Computed values

crystal	symmetry	method	resistivity times mean free path along worst axis [×10⁻¹⁶ Ω m²]
Ca2AgAuBi2	Pm	r2SCAN+rVV10	413
CaAg2Au4Sn	R-3m	r2SCAN	17.1